First-principles data

| compound | symmetry | case | theory | result |
|---|---|---|---|---|
| rhombohedral Al4C3 | R-3m | holes | r²SCAN + spin-orbit coupling | S at carrier concentration 1e+18 cm⁻³ and T = 600 K 736 μV K⁻¹; S at carrier concentration 1e+19 cm⁻³ and T = 600 K 538 μV K⁻¹; S at carrier concentration 1e+20 cm⁻³ and T = 600 K 340 μV K⁻¹; S at carrier concentration 1e+21 cm⁻³ and T = 600 K 144 μV K⁻¹ |
| thallium lead cerium sulfide Tl2PbCeS4 | P2/m | - | r²SCAN+rVV10 | splitting of the top two valence bands 0.76 eV |
| Fe5Co6Ge | Immm | - | PBEsol+DMFT at 600 K with a fixed double counting | magnetic-ion share of the DMFT DOS at the gap edge where that share is smaller (0 if gapless or if a wide band sets the gap) 0.00 %; site-averaged persistent magnetic moment μ_Fe in DMFT 2.50 μ_B |
| Hf2ZrNi4Ge2Si2 | Immm | - | r2SCAN | bulk modulus 178 GPa |